F₆GeLi₂ [R3] / GGA-PBEsol / E_form: -2.74 eV/atom
sodium lanthanum tantalum oxide NaLa₂TaO₆ [P2₁/c], for T = 300 K / r²SCAN / κ_lat (a axis): 2.3 W m⁻¹ K⁻¹ / lattice thermal conductivity along [010]: 2.1 W m⁻¹ K⁻¹ / c-axis lattice thermal conductivity: 1.9 W m⁻¹ K⁻¹
B₂O₉S₂ [C2], Va(S)×, S-rich / r2SCAN+rVV10 / total moment difference (final − initial): 0.0 μ_B
21.9Bi₂O₃-3.1La₂O₃-75TeO₂ glass (mol%) / r2SCAN+rVV10 (remark: a learned potential made the glass) / mass per unit volume: 6.641 g/cm^3 / Young's modulus E: 43.330 GPa / average cation coordination: 4.725 / average bond distance: 2.161 angstrom / E_form: -1.324 eV/atom
Ta7BiP [Pmmm] / r2SCAN+rVV10 / E_form: -0.02 eV/atom
non-crystalline La₄₄Ti₂₆Ca₂₄W₆ / r²SCAN (remark: a learned potential made the glass; the alloy has partly unmixed; not converged) / 300 K thermopower: -0.1 uV/K
FeRhIr intermetallic [P3m1] / r²SCAN / V_zz at the Fe nucleus: -3.21 ×10²¹ V/m² / EFG asymmetry parameter η at the Fe site: 0.00 / V_zz at the Rh nucleus: -3.31 ×10²¹ V/m² / EFG asymmetry parameter η at the Rh site: 0.00
lead manganese oxide Pb₂Mn₃O₈ [C2/m] / r2SCAN+U+rVV10 / m_e*: 1.40 m_e